Computed values

r2SCAN run on orthorhombic Rh2AlSi [#63] finished: lightness (L*) = 69, redness (a*) = -3, colour coordinate b* = -2, metric chroma C*ab = 4
r2SCAN run on monoclinic Sc5Ni2 [#15] finished: lightness (L*) = 77, redness (a*) = 1, colour coordinate b* = 3, metric chroma C*ab = 3
r2SCAN run on Ni2Cu4In7Sn [Pm] finished: density of states within about 0.4 eV of the Fermi energy = 0.414 states/eV per atom
r²SCAN + SOC run on wurtzite cadmium(II) sulfide, hole carriers finished: 600 K Seebeck coefficient when doped to 1e+18 carriers per cubic centimeter = 687 uV/K, 600 K Seebeck coefficient when doped to 1e+19 carriers per cubic centimeter = 489 uV/K, 600 K Seebeck coefficient when doped to 1e+20 carriers per cubic centimeter = 295 uV/K, 600 K Seebeck coefficient when doped to 1e+21 carriers per cubic centimeter = 124 uV/K
r2SCAN run on rhombohedral NaSr3RhO6 [#167] finished: Sr quadrupolar coupling constant CQ (absolute value) = 49.5 MHz, position of the highest-frequency peak in the strontium NQR spectrum = 8.14 MHz, Vzz at the Rh nucleus = 13.5 ×10²¹ V/m², rhodium electric field gradient (EFG) asymmetry parameter = 0.14, Vzz at the O nucleus = 9.16 ×10²¹ V/m², oxygen electric field gradient (EFG) asymmetry parameter = 0.34
r2SCAN run on monoclinic AcAs2O6Cl [#15] finished: dNN(As–O) = 1.63 angstrom, dNN(Ac–O) = 2.47 angstrom, dNN(Ac–Cl) = 2.89 angstrom
r²SCAN+rVV10 run on Ba4TeSe2S [Imma] finished: E_hull = 32 meV atom⁻¹, energy of cohesion = 4.79 eV atom⁻¹, ρ_calc = 4.86 g/cm3, formation energy with SOC = -2.304 eV atom⁻¹
PBEsol run on YNi2Ge [P63/mmc] finished: formation energy per atom = -0.64 eV atom⁻¹
MACE-MPA-0 (machine-learned potential) run on monoclinic Sc5GaN6 [#10] finished: softest optical mode frequency at q = 0 (negative if unstable) = 77.61 cm⁻¹
r2SCAN run on tetragonal Li2CN2 (lithium carbodiimide) [#139], at 300 kelvin finished: cubic anharmonic force as a percentage of the harmonic force at classical thermal displacements = 17
r2SCAN run on La2RhGa [P21/m] finished: absorption cross section per unit volume of a small sphere in water from 400 to 700 nm = 17 μm²/μm³, absorption cross section per unit volume of a small sphere in water from 700 to 1350 nm = 5.6 μm²/μm³
r²SCAN+rVV10 and r²SCAN run on monoclinic TeSe2 [#4] finished: second-order elastic constant C46 = 1.6 GPa
r2SCAN run on tetragonal CdZn4Se4S [#82], temperature: 300 finished: lattice thermal conductivity along the c axis at 300 K (BTE, r2SCAN) = 7.06 W/m-K, increase in κL from natural abundance to isotopically pure at 300 K in r2SCAN = 2.12 %
r2SCAN run on monoclinic RbO3 (rubidium ozonide) [#4], (001) surface plane finished: surface formation energy = 0.17 J m-2
PBEsol run on Ca2N2F [C2/c] finished: softest optical mode frequency at q = 0 (negative if unstable) = 139.6 cm⁻¹
r2SCAN run on arsenopyrite-type RuSbTe [P21/c] finished: ρ_calc = 8.642 g/cm3, mean nearest-neighbour distance = 2.620 angstrom, unit cell dimension a = 6.655 angstrom, unit cell dimension b = 6.582 angstrom, c lattice constant = 6.750 angstrom, β angle of the conventional unit cell = 114.4 deg; vs measured: density 8.87 g/cm³ (arsenopyrite type, 298 K, X-ray density)
HSE06 run on cubic MnZn3O4 [#215] finished: modulus of rigidity (Hill average) = 39.49 GPa, Young's modulus (Voigt–Reuss–Hill average) = 108.2 GPa, highest phonon frequency at q = 0 for the cell used in the calculation = 539.2 cm⁻¹, largest atomic spin magnetic moment = 4.246 μ_B, mixing energy relative to ZnO and MnO in the F-43m structure = -8.149 meV atom⁻¹, polycrystalline Poisson's ratio ν (Hill average) = 0.369
r2SCAN run on Ni2Si/GaP(110) contact finished: γ_int = 1.19 J m-2
r²SCAN+rVV10 run on Fm-3m HoS(100) on C2/m HgCdO2(11-1) (remark: this method failed a lab check: work of separation) finished: work of separation = 3.52 J m-2
r²SCAN with HSE06 band edges run on RbZn2(BO3)Cl2 [R32], F on O's site, in the growth that favours it most finished: formation energy for EF in the middle of the band gap = 0.79 eV
r²SCAN + SOC run on trigonal Ge2Sb2Se5 [#164], n-type carriers (remark: The undoped crystal's own electrons and holes change the coefficient by 10 μV/K or more up to 10²⁰ per cm³ at 300 K, up to 10²⁰ at 600 K and up to 10²¹ at 900 K, and the second set's often at heavier doping and lower temperature too. Those values hang on the overlap, and on giving electrons and holes the same relaxation time. r2SCAN can close a real gap. HSE06 gives these bands no gap) finished: 300 K Seebeck coefficient when doped to 1e+18 carriers per cubic centimeter = -4 uV/K, 300 K Seebeck coefficient when doped to 1e+19 carriers per cubic centimeter = -10 uV/K, 300 K Seebeck coefficient when doped to 1e+20 carriers per cubic centimeter = -55 uV/K, 300 K Seebeck coefficient when doped to 1e+21 carriers per cubic centimeter = -34 uV/K
r2SCAN run on rhombohedral PdPtF6 [#148] finished: B/G ratio = 1.94, longitudinal wave velocity = 3.31 km s⁻¹, S-wave velocity VS = 1.83 km s⁻¹, Debye sound velocity vD = 2.04 km s⁻¹, θ_Debye = 258 K, glass limit of κ_lat = 0.70 W/m-K
r²SCAN+rVV10 run on orthorhombic AgSc2InTe4 [#63] finished: Vzz at the Ag nucleus = 2.78 ×10²¹ V/m², silver electric field gradient (EFG) asymmetry parameter = 0.53, Vzz at the Sc nucleus = 0.83 ×10²¹ V/m², scandium electric field gradient (EFG) asymmetry parameter = 0.11, Sc quadrupolar coupling constant CQ (absolute value) = 4.39 MHz, position of the highest-frequency peak in the scandium NQR spectrum = 0.940 MHz
r2SCAN run on orthorhombic CaFe2Si3 [#63] finished: average volume per atom = 14.7 Å3/atom
r2SCAN run on orthorhombic Cu2MoO4 [#70] finished: centre of the most intense infrared absorption band = 864 cm⁻¹, absolute infrared intensity of the most intense band = 1151 km/mol, total infrared intensity = 3422 km/mol, highest infrared-active longitudinal optical mode frequency = 936 cm⁻¹
r2SCAN run on BeSnP2 [I-42d] finished: net magnetization = 0.00 Bohr magnetons per atom
r2SCAN run on Sr2MgIr2 [C2/c] finished: DOS at EF with SOC = 0.58 per eV per atom
r2SCAN run on trigonal SrMg2P2 [#164] finished: modulus of rigidity (G) = 44.8 GPa, Young's modulus = 107 GPa, Poisson's ratio (μ) = 0.19, ρ_calc = 2.83 g/cm3, bulk modulus B = 58.2 GPa, universal anisotropy index (5G_V/GR + KV/KR − 6) = 0.05
r²SCAN with HSE06 band edges run on trigonal ordered ZnSe0.5S0.5 [#156], Al replacing Zn (Al(Zn)), Wyckoff position 1b at (1/3, 2/3, 0.48), growth conditions that minimize the defect formation energy finished: formation energy for EF in the middle of the band gap = -0.14 eV
HSE06 + SOC run on zinc-blende ZnS, n-type carriers finished: 300 K Seebeck coefficient when doped to 1e+18 carriers per cubic centimeter = -290 uV/K, 300 K Seebeck coefficient when doped to 1e+20 carriers per cubic centimeter = -31 uV/K
HSE06 run on orthorhombic MgTa2O6 (magnesium ditantalate) [#60], Ta self-interstitial (Ta(i)) (remark: further charges may be stable) finished: (3+/2+) defect level above the top of the valence band = 4.43 eV, (3+/2+) defect level below the bottom of the conduction band = 1.33 eV
r²SCAN+U+rVV10 run on trigonal RbMnAsCl6 [#149] finished: effective mass of electrons = 2.10 m₀